Calculated properties

Calculations on holes in lead zirconate titanate 50/50 in No. 8 with r2SCAN + SOC yield a Seebeck coefficient at 900 K (doping 1e+18 per cm³) of 663 μV/K, a Seebeck coefficient at 900 K (doping 1e+19 per cm³) of 466 μV/K, a Seebeck coefficient at 900 K (doping 1e+20 per cm³) of 282 μV/K and a Seebeck coefficient at 900 K (doping 1e+21 per cm³) of 145 μV/K.

With r2SCAN + SOC, we obtain for holes in Zn4P6N12Se in No. 217 a Seebeck coefficient at 900 K (doping 1e+18 per cm³) of 857 μV/K, a Seebeck coefficient at 900 K (doping 1e+19 per cm³) of 658 μV/K, a Seebeck coefficient at 900 K (doping 1e+20 per cm³) of 460 μV/K and a Seebeck coefficient at 900 K (doping 1e+21 per cm³) of 262 μV/K.